Simulation summary

[r2SCAN+rVV10] Ca1 H1 I1 (#129): net magnetization = 0.0 μB/atom
[DFT-r2SCAN] C15 TiFe2 (#227): net magnetization = 1.1 μB/atom